Calculated properties

## ordered TiGa$_{1.5}$Al$_{0.5}$ [Cmmm, No. 65]
isotropic Eliashberg theory in r²SCAN results
superconducting critical temperature T$_c$ (isotropic Migdal–Eliashberg, r2SCAN, with any spin–orbit coupling correction): 0.0 K

## amorphous Nb67La33 oxide
r²SCAN+rVV10 results
remark: a learned potential made the glass; this method failed its lab check; its conductivities tend to be low
thermal conductivity (Allen-Feldman, 300 K): 0.714 W/m-K
thermal diffusivity at 300 K: 0.324 mm²/s

## Bi1 Fe1 O6 Sc2 [R3, No. 146]
r²SCAN+U shifted to the HSE06 gap results
refractive index in the long-wavelength limit: 2.29
optical permittivity ε$_{opt}$: 5.24
refractive index at a wavelength of 589 nm: 2.40
optical birefringence (λ → ∞): 0.046
refractive-index anisotropy at 589 nm: 0.037
constringence: 13

## zincblende CdTe [F-43m, No. 216], Cd-site vacancy adjacent to a Na-on-Cd substitution
r2SCAN results
metastable (−/2−) charge transition level above the VBM: 0.75 eV
metastable (2−/3−) charge transition level above the VBM: 0.86 eV

## Ce2 I6 Pu1 [C2/m, No. 12]
r²SCAN+rVV10 results
crystal binding energy relative to isolated atoms: 3.83 eV/atom
ρ: 5.90 g/cc
formation energy with SOC: -1.431 eV/atom

## Co2 Ga1 Ge2 [P-3m1, No. 164]
SevenNet-l3i5 (machine-learned potential) results
minimum optical phonon frequency ω$_{min}$ at the Γ point (imaginary modes negative): 103.4 cm⁻¹

## Ag3 Al1 In2 Te6 [C2, No. 5]
PBEsol results
shear modulus (VRH average): 14.60 GPa
E$_{VRH}$: 39.62 GPa
ν$_H$: 0.357
longitudinal wave velocity of the polycrystalline aggregate: 3.356 km/s
polycrystalline shear wave velocity: 1.581 km/s
θ$_D$ from elastic constants: 167.1 K

## Ba1 Na2 S4 Si1 [I-42m, No. 121]
r2SCAN results
bulk elastic modulus: 37 GPa

## Hf1 Mg1 Sc4 [P4/mmm, No. 123]
r2SCAN results
dip position in the reflection spectrum: 400 nm
reflectance R(λ$_{dip}$): 43 %

## V6MnFe [P4/mmm]
r2SCAN results
remark: metallic, and in good metals electrons carry most of the heat
bulk modulus divided by modulus of rigidity: 1.86
P-wave velocity V$_P$: 5.74 km/s
shear wave velocity: 3.21 km/s
mean sound speed: 3.57 km/s
Debye temp.: 456 K
minimum phonon thermal conductivity: 1.2 W/m-K

## Ce1 Ir1 Si2 [Cmcm, No. 63]
r2SCAN results
real part of the dielectric constant at a wavelength of 633 nm: -4.1
ε$_2$ at 633 nm: 18

## S2 Se2 Sn1 Zr1 [P-4, No. 81], (110) biaxial strain, ε = +0.8%
vdW-DF-C09 results
strain energy E$_s$: 0.468 meV/atom
average in-plane normal stress (+ tensile, − compressive): 0.343 GPa

## Ba3 In2 O6 [I4/mmm, No. 139], (103) face, top layer Ba, then 2 O, from the bulk band edges
r2SCAN results
surface ionization potential: 3.4 eV

## Ge1 Mo1 O5 [C2/c, No. 15]
r²SCAN+U results
ρ: 4.34 g/cc
energy relative to the most stable decomposition products: 130 meV/atom

## La2 O10 Ti3 V1 [C222, No. 21]
r²SCAN+U results
La 5d partial density of states at the Fermi level per eV per La atom: 0.016
La 4f partial density of states at the Fermi level per eV per La atom: 0.016
Ti 3d partial density of states at the Fermi level per eV per Ti atom: 0.30
V 3d partial density of states at the Fermi level per eV per V atom: 0.11
O 2p partial density of states at the Fermi level per eV per O atom: 0.010

## As2 Ca3 Pd1 [Pnma, No. 62]
r²SCAN shifted to the HSE06 gap results
n (E ∥ a, λ = 589 nm): 3.39
refractive index at 589 nm for light polarized along b: 3.79
RI at 589 nm (along c): 3.54

## Cl4 Cu2 K1 Tl1 [I222, No. 23]
r²SCAN+rVV10 shifted to the HSE06 gap results
n (E ∥ a, λ = 589 nm): 1.96
refractive index at 589 nm for light polarized along b: 1.97
RI at 589 nm (along c): 1.98

## YMoGa [P4/nmm]
SevenNet-l3i5 (machine-learned potential) results
remark: doubtful: it relaxed to a cell whose proportions differ from the given one's by over 8%
minimum optical phonon frequency ω$_{min}$ at the Γ point (imaginary modes negative): 95.44 cm⁻¹

## ordered Hf$_{1.5}$Zr$_{0.5}$Ge [Fmm2, No. 42]
r2SCAN results
density of states at the Fermi level: 0.42 per eV per atom

## Co3Ni [P-6m2], at 8 GPa
PBEsol results
dilatation ΔV/V: -3.007 %

## Ag2Au4In3 [C2/m]
r2SCAN results
second-order elastic constant C$_{44}$: 25.1 GPa
second-order elastic constant C$_{55}$: 24.0 GPa
second-order elastic constant C$_{66}$: 33.1 GPa
second-order elastic constant C$_{15}$: -19.8 GPa
second-order elastic constant C$_{25}$: -4.0 GPa
second-order elastic constant C$_{35}$: 2.6 GPa

## orthorhombic SiP [Cmc2$_1$, No. 36]
r²SCAN and r²SCAN+rVV10 results
optical permittivity ε$_{opt}$: 8.45
ε$_0$ − ε$_∞$: 0.82
refractive index: 2.91
linear birefringence: 0.536
R (below E$_g$): 0.238
optical polarizability: 7.07 Å³ per formula unit

## Sc2HfIr3 [Cmmm]
r2SCAN results
Fermi-level density of states g(E$_F$) in the presence of SOC: 0.29 per eV per atom
atomization energy per atom with SOC: 6.61 eV/atom

## Cd3 Pb3 Th2 [Pmmm, No. 47]
r2SCAN results
Fermi-level density of states g(E$_F$) in the presence of SOC: 0.55 per eV per atom

## C$_6$H$_6$N$_2$O$_4$S [P2$_1$, No. 4]
r²SCAN+rVV10 results
hole effective mass at 7° from the a* axis: 4.8 m_e
hole effective mass along the b axis: 9.8 m_e
valence-band hole effective mass at an angle of 7° to c: 23 m_e

## In1 Sb2 Te4, atomically thin sheet, bilayer, 180° twist, Te on top of Te
LDA results
work function: 4.6 eV

## Au1 Ba1 Pt1 Zn2 [I4mm, No. 107]
r2SCAN results
principal EFG component V$_{zz}$ at the Ba site: 3.03 ×10²¹ V/m²
asymmetry parameter of the electric field gradient at Ba: 0.00
magnitude of e²qQ/h at the Ba site: 17.3 MHz
highest NQR transition frequency for Ba: 8.65 MHz
principal EFG component V$_{zz}$ at the Zn site: -4.24 ×10²¹ V/m²
asymmetry parameter of the electric field gradient at Zn: 0.05

## Au1 Ge2 Zr1 [P4/nmm, No. 129]
PBEsol results
bulk elastic modulus: 130 GPa

## Hg2 Ir3 Sc4 [R-3m, No. 166]
r2SCAN results
ρ: 10.94 g/cc
energy relative to the most stable decomposition products: 138 meV/atom
crystal binding energy relative to isolated atoms: 5.00 eV/atom
DOS at the Fermi level: 0.42 per eV per atom

## Ca1 Ga3 Ru2 [Cmcm, No. 63]
r2SCAN results
product of resistivity and electron mean free path along the least favourable axis: 30.9 ×10⁻¹⁶ Ω m²

## Nb3 Os1 Zr1 [R3m, No. 160]
MS-PBEl results
remark: doubtful: it includes the strain energy of another functional's geometry
enthalpy of formation: -0.2 eV/atom

## Cl6 Pu1 Tl1 V1 [P-31c, No. 163]
r²SCAN+U results
absolute value of the spin moment μ$_S$ at the Pu site (SOC included): 4.56 Bohr magnetons
absolute value of the spin moment μ$_S$ at the V site (SOC included): 2.50 Bohr magnetons